DFT results

1. CdZnTe₂ (No. 156): DFT (LDA) unit cell volume 235.4 Å³, number of atoms in the cell 8
2. CuHg₂BTe₄ (No. 82): r²SCAN+rVV10 unit cell volume (Z = 2) 437.4 Å³
3. Sr₆CN₂Te (No. 123): PET-OMAD-S (machine-learned potential) unit cell volume (Z = 1) 250.6 Å³, volume per atom 25.06 Å³
4. Rh₄Sb₃Te₅ (No. 146): DFT-r2SCAN unit-cell volume (hexagonal axes, 36 atoms) 809.3 Å³